Simulation summary

r²SCAN predicts that hexagonal EuReH$_{9}$ (P6$_{3}$/mmc) has an E above hull of 0.0 meV/atom, an atomization energy per atom of 3.10 eV/atom, a mass density of 6.00 g cm⁻³ and an E$_{form}$ (SOC) of -0.294 eV/atom.

r²SCAN+rVV10 predicts that trigonal RbLiTeI$_{6}$ (P312) has an E above hull of 67 meV/atom, an atomization energy per atom of 2.25 eV/atom, a mass density of 4.17 g cm⁻³ and an E$_{form}$ (SOC) of -0.716 eV/atom.

r²SCAN+U gives CsVOF3 (Pbam) an E above hull of 0.0 meV/atom and a mass density of 4.13 g cm⁻³.

r²SCAN+U predicts that orthorhombic In$_{3}$VF$_{6}$ (Pnnm) has an E above hull of 34 meV/atom and a mass density of 4.63 g cm⁻³.

r²SCAN+rVV10 predicts that monoclinic C$_{12}$H$_{14}$CaN$_{4}$O$_{8}$ (C2/c) has an E above hull of 411 meV/atom, an atomization energy per atom of 4.75 eV/atom and a mass density of 1.60 g cm⁻³.

r²SCAN+rVV10 gives monoclinic NbBrCl$_{3}$ (C2/m) an E above hull of 3 meV/atom, an atomization energy per atom of 3.92 eV/atom and a mass density of 3.61 g cm⁻³.

r²SCAN predicts that monoclinic Ag$_{5}$In$_{2}$F$_{12}$ (C2/m) has an E above hull of 61 meV/atom, an atomization energy per atom of 3.40 eV/atom and a mass density of 5.71 g cm⁻³.

r²SCAN+rVV10 gives C20H24N8O6S6 (P-1) an E above hull of 206 meV/atom, an atomization energy per atom of 4.66 eV/atom and a mass density of 1.67 g cm⁻³.

r²SCAN+rVV10 gives Na2Cu(C5O5)2·6H2O (P-1) an E above hull of 167 meV/atom, an atomization energy per atom of 4.79 eV/atom and a mass density of 2.07 g cm⁻³.

r²SCAN+U gives MgNiAs2O7 (P21/c) an E above hull of 14 meV/atom and a mass density of 4.32 g cm⁻³.

r²SCAN+rVV10 predicts that tetragonal Rb$_{2}$BaU$_{2}$S$_{7}$ (I4/mmm) has an E above hull of 0.0 meV/atom, an atomization energy per atom of 4.90 eV/atom, a mass density of 4.66 g cm⁻³ and an E$_{form}$ (SOC) of -1.792 eV/atom.

r²SCAN+U gives monoclinic ZnV$_{3}$O$_{8}$ (Cm) an E above hull of 62 meV/atom and a mass density of 4.19 g cm⁻³.

r²SCAN+U gives orthorhombic manganese orthostannate (Pbam) an E above hull of 8 meV/atom, a mass density of 6.02 g cm⁻³ and an E$_{form}$ (SOC) of -1.978 eV/atom.

r²SCAN+U predicts that Ba3Co3(TeO6)(PO4)2 (P321) has an E above hull of 1 meV/atom, a mass density of 5.00 g cm⁻³ and an E$_{form}$ (SOC) of -2.394 eV/atom.

r²SCAN+rVV10 predicts that triclinic AgCdCl$_{6}$ (P$\bar{1}$) has an E above hull of 36 meV/atom, an atomization energy per atom of 2.31 eV/atom and a mass density of 3.32 g cm⁻³.

Measurements on Ba2BN2Cl (cubic) find a density of 4.44 g/cm³ (173 K, calculated from X-ray cell). r²SCAN gives Ba2BN2Cl (I4132) an E above hull of 10 meV/atom, an atomization energy per atom of 5.20 eV/atom and a mass density of 4.34 g cm⁻³.